Calculated properties

Within DFT (PBEsol), LaPdZn2Al (Imm2) is found to have a frequency of the lowest Γ-point optical mode (negative values denote imaginary frequencies) of 76.80 cm⁻¹.

triclinic C16H4I4N4 (P-1, no. 2) was studied in PET-OMAD-S+D3(BJ) (machine-learned potential), where its frequency of the lowest Γ-point optical mode (negative values denote imaginary frequencies) equals 41.71 cm⁻¹.

Within DFT (r2SCAN), tetragonal AgZnAsO4 (I-4, no. 82) (biaxially strained by +1.5% in the (001) plane) is found to have a frequency of the lowest Γ-point optical mode (negative values denote imaginary frequencies) of 56.50 cm⁻¹, a mean electronic dielectric constant ε∞ of 3.470, a direction-averaged n(0) of 1.863 and a birefringence n∥ − n⊥ relative to the optic axis of -0.062.

monoclinic SbAlB2P4 (Pm, no. 6) (keeping the GaAlB2P4 lattice) was studied in DFT (r2SCAN), where its frequency of the lowest Γ-point optical mode (negative values denote imaginary frequencies) equals 66.34 cm⁻¹.

tetragonal Cd4HgS4Te (I-4m2, no. 119) was studied in DFT (r2SCAN), where its frequency of the lowest Γ-point optical mode (negative values denote imaginary frequencies) equals 28.54 cm⁻¹, its average lattice thermal conductivity at room temperature equals 2.076 W m-1 K-1, its 300 K lattice thermal conductivity (LTC) transverse to the c axis equals 2.432 W m-1 K-1 and its mean κ_lat of the monoisotopic crystal at room temperature equals 2.102 W m-1 K-1.

Experimentally, Sr2SiO4 (monoclinic, P21/c) has a refractive index of 1.732 (at 589 nm, middle principal value). Within r2SCAN+D3(BJ), Sr2SiO4 (I4/mmm) is found to have a frequency of the lowest Γ-point optical mode (negative values denote imaginary frequencies) of 151.7 cm⁻¹, a mean electronic dielectric constant ε∞ of 3.542, a direction-averaged n(0) of 1.882 and a birefringence n∥ − n⊥ relative to the optic axis of -0.011.

Within PET-OMat-S (machine-learned potential), tetragonal YAg3P (P4mm, no. 99) is found to have a frequency of the lowest Γ-point optical mode (negative values denote imaginary frequencies) of 91.95 cm⁻¹.

tetragonal CdAs2 (I4122, no. 98) was studied in DFT (PBEsol), where its frequency of the lowest Γ-point optical mode (negative values denote imaginary frequencies) equals 47.45 cm⁻¹.

Within DFT (PBEsol), tetragonal Ag2ZnSnTe4 (I-42m, no. 121) is found to have a frequency of the lowest Γ-point optical mode (negative values denote imaginary frequencies) of 33.63 cm⁻¹.

Within DFT (r2SCAN), Rb2PdHg2Cl8 (C2/m) (+0.75% shear strain between [010] and [001]) is found to have a frequency of the lowest Γ-point optical mode (negative values denote imaginary frequencies) of 19.60 cm⁻¹, a mean electronic dielectric constant ε∞ of 3.194 and a direction-averaged n(0) of 1.787.

Within DFT (PBEsol), orthorhombic CaYZn4 (Immm, no. 71) is found to have a frequency of the lowest Γ-point optical mode (negative values denote imaginary frequencies) of -48.31 cm⁻¹.

trigonal HfZrTi2S8 (P3m1, no. 156) (-3% axial strain in the [11-20] direction) was studied in r2SCAN+D3(BJ), where its frequency of the lowest Γ-point optical mode (negative values denote imaginary frequencies) equals 20.93 cm⁻¹.